{"formula": "Y5SbAs4", "sg": "Immm", "case": "on the lattice of Sc5SbAs4", "xc": "PBEsol", "computed band gap [eV]": 0.0}
{"formula": "TiGe2O6", "sg": "C2/c", "xc": "r2SCAN", "rms displacement along one axis at 0 K (Ti) [Å]": 0.039, "rms displacement along one axis at 0 K (Ge) [Å]": 0.037, "rms displacement along one axis at 0 K (O) [Å]": 0.060}